According to r2SCAN+rVV10, K3Nd2SbTe6 [C2/m] (remark: 4f levels left out) has an energy above hull of 8 meV/atom, a density of 4.92 g/cm³ and a formation energy with spin-orbit coupling of -1.299 eV/atom.

At the r2SCAN+rVV10 level, monoclinic Pd2GeO6 [C2/m] shows an energy above hull of 76 meV/atom, a cohesive energy of 4.23 eV/atom and a density of 6.31 g/cm³.

At the r2SCAN+rVV10 level, trigonal LiGaPaCl6 [P-31c] shows an energy above hull of 64 meV/atom, a cohesive energy of 4.06 eV/atom, a density of 3.49 g/cm³ and a formation energy with spin-orbit coupling of -1.899 eV/atom.

At the r2SCAN+rVV10 level, triclinic C6H6CeNO8S [P-1] (remark: One compound that might be among its lowest competing phases, Ce2(SO4)3·4H2O (space group P2_1/c, with 116 atoms in its primitive cell), went uncalculated, so the energy above the hull may be too low) shows an energy above hull of 206 meV/atom.

According to r2SCAN+U, Zn3V2Si4O14 [C2/c] has an energy above hull of 90 meV/atom and a density of 4.08 g/cm³.

According to r2SCAN+rVV10, orthorhombic potassium pentaselenide [P212121] has an energy above hull of 8 meV/atom, a cohesive energy of 2.88 eV/atom and a density of 3.87 g/cm³.

According to DFT (r2SCAN), monoclinic RbScCr2O8 [C2/m] has an energy above hull of 0.0 meV/atom, a cohesive energy of 5.25 eV/atom and a density of 2.94 g/cm³.

At the DFT (r2SCAN) level, monoclinic Na3Ca2AmO6 [C2/m] shows an energy above hull of 0.0 meV/atom, a cohesive energy of 4.78 eV/atom, a density of 4.97 g/cm³ and a formation energy with spin-orbit coupling of -2.603 eV/atom.

At the r2SCAN+U level, Fe2Al9Si4O24 [C2/m] shows an energy above hull of 13 meV/atom and a density of 3.86 g/cm³.

At the r2SCAN+rVV10 level, Ag2CuBr3 [P3m1] shows an energy above hull of 79 meV/atom, a cohesive energy of 2.82 eV/atom and a density of 5.42 g/cm³.

According to r2SCAN+rVV10, monoclinic TiSn6F16 [C2/c] has an energy above hull of 0.0 meV/atom, a cohesive energy of 4.47 eV/atom, a density of 4.81 g/cm³ and a formation energy with spin-orbit coupling of -2.722 eV/atom.

At the r2SCAN+rVV10 level, SrCa2SnSe4 [P2/m] shows an energy above hull of 42 meV/atom, a cohesive energy of 4.42 eV/atom, a density of 4.56 g/cm³ and a formation energy with spin-orbit coupling of -1.839 eV/atom.

At the r2SCAN+rVV10 level, monoclinic KNaPt(CN)4·3H2O [Cc] shows an energy above hull of 133 meV/atom, a cohesive energy of 4.65 eV/atom, a density of 2.79 g/cm³ and a formation energy with spin-orbit coupling of -0.610 eV/atom.

According to r2SCAN+rVV10, triclinic C6H5NO5S [P-1] has an energy above hull of 213 meV/atom, a cohesive energy of 5.00 eV/atom and a density of 1.89 g/cm³.

According to r2SCAN+rVV10, Ra3Sb2S8 [P-3m1] has an energy above hull of 30 meV/atom, a cohesive energy of 3.98 eV/atom, a density of 5.07 g/cm³ and a formation energy with spin-orbit coupling of -1.265 eV/atom.

At the r2SCAN+rVV10 level, triclinic C11H13Br2N3Ni [P-1] shows an energy above hull of 192 meV/atom, a cohesive energy of 4.70 eV/atom and a density of 2.16 g/cm³.